Computed values

At the r2SCAN level, Nb14RhPt (Cmmm) shows a real dielectric function ε1(633 nm) of -12 and an imaginary relative permittivity (2nk) at 633 nm of 27.
At the r²SCAN + spin-orbit coupling level, Na3Y2RhO6 (C2/m) shows a VB spin splitting of 0.00 meV, a spin-splitting parameter α of the valence band of 0.00 eV Å, a spin splitting ΔCB of 0.00 meV and a conduction band spin splitting parameter αc of 0.00 eV Å.
At the r2SCAN level, Rh4Pt2In2B (I4/mmm) shows a real dielectric function ε1(633 nm) of -5.3 and an imaginary relative permittivity (2nk) at 633 nm of 28.
According to PBEsol, Fe6GaH (R-3) has a net magnetic moment μ of 1.56 μ_B/atom.
At the r2SCAN level, SrPd3S4 (Pm-3n) shows an EFG Vzz (Sr) of 0.00 ×10²¹ V/m², an EFG Vzz (S) of -18.0 ×10²¹ V/m², an EFG asymmetry parameter η at the S site of 0.00, a magnitude of e²qQ/h at the S site of 30.2 MHz and a maximum sulfur nuclear quadrupole resonance (NQR) frequency of 15.1 MHz.
At the HSE06 level, AuGa (Pnma) (remark: doubtful: it relaxed to a cell whose proportions differ from the given one's by over 8%) shows a DOS within ~0.2 eV of EF of 0.233 states/eV per atom.
According to PBEsol, SrZnSi (I4_1md) (remark: without LO-TO splitting) has a highest-frequency Γ mode without LO–TO splitting of 290 1/cm.
According to r2SCAN, Fe2Co2Ni5 (C2/m) has an average Bader volume of Fe of 10.4 Å³, an average Bader volume of Co of 10.9 Å³ and an average Bader volume of Ni of 11.1 Å³.
At the r²SCAN+U level, Na2BaFeV2O8 (C2/m) shows a barium 5p occupation number per atom of 5.9, a VBM-referenced center of mass of the occupied Ba 5p partial DOS of -12.35 eV, an iron 3d occupation number per atom of 6.1, a VBM-referenced center of mass of the occupied Fe 3d partial DOS of -3.77 eV, a vanadium 3d occupation number per atom of 3.0 and a VBM-referenced center of mass of the occupied V 3d partial DOS of -5.13 eV.
At the r2SCAN level, BaCu6Al12 (R-3m) shows a density of states at the Fermi level of 0.27 per eV per atom.
At the r2SCAN level, a (1 0 0)-oriented Ca3MgHf2Zr2O12 surface (P4_2/n) shows a surface energy σ of 1.27 J/m^2.
At the SevenNet-0 (machine-learned potential) level, Mn3Ga (Pm-3m) (remark: doubtful: the cell is unstable against strain in DFT) shows an incompressibility of 100 GPa.
At the r²SCAN+rVV10 level, In2SiSeS2 (C2/m) shows an energy above the ground-state hull of 132 meV per atom, a cohesive energy Ec of 3.67 eV/atom and a volumetric mass density of 4.25 g/cc.
According to LDA, Sr2ScAuO6 (Fm-3m) (under an applied pressure of 6 GPa) (remark: doubtful) has a harmonic average of the effective mass of holes over crystal directions of 2.177 m₀.
According to r2SCAN, MnInZrS3 (Cmcm) has a highest spin moment in any atom-centred sphere of 3.76 μB.
At the r2SCAN level, Na4O(CO3) (P1) shows an EFG Vzz (C) of 3.05 ×10²¹ V/m² and an EFG asymmetry parameter η at the C site of 0.09.